Electrons in double perovskite Ba2ScTaO6 (space group Fm-3m) was studied in HSE06 + spin-orbit coupling, where its highest power factor over relaxation time (with a coefficient of at least 100 microvolt per K, 300 K) equals 13 ×10¹⁰ W/(m K² s).
Within HSE, free holes in scheelite-type SmAsO4 is found to have a highest power factor over relaxation time (300 K) of 19 ×10¹⁰ W/(m K² s), a highest power factor over relaxation time (600 K) of 31 ×10¹⁰ W/(m K² s) and a highest power factor over relaxation time (900 K) of 35 ×10¹⁰ W/(m K² s).
Electrons in AgZn3InS5 (space group P1) was studied in HSE06 + spin-orbit coupling, where its highest power factor over relaxation time (300 K) equals 1.8 ×10¹⁰ W/(m K² s), its highest power factor over relaxation time (600 K) equals 4.9 ×10¹⁰ W/(m K² s) and its highest power factor over relaxation time (900 K) equals 8.6 ×10¹⁰ W/(m K² s).
Free holes in Nd2O2(CN2) (space group P-3m1) was studied in HSE, where its highest power factor over relaxation time (300 K) equals 20 ×10¹⁰ W/(m K² s), its highest power factor over relaxation time (600 K) equals 43 ×10¹⁰ W/(m K² s) and its highest power factor over relaxation time (900 K) equals 55 ×10¹⁰ W/(m K² s).